Crystal & Space group & Theory & Electron occupation of the 5d subshell per hafnium atom & Centre of gravity of the occupied Hf 5d states with respect to the Fermi energy [eV] & Electron occupation of the 4d subshell per zirconium atom & Centre of gravity of the occupied Zr 4d states with respect to the Fermi energy [eV] & Electron occupation of the 5s subshell per indium atom & Centre of gravity of the occupied In 5s states with respect to the Fermi energy [eV] \\
\hline
Hf₂ZrIn₃ & #65 & r²SCAN & 3.1 & -1.76 & 3.2 & -1.64 & 1.0 & -6.31 \\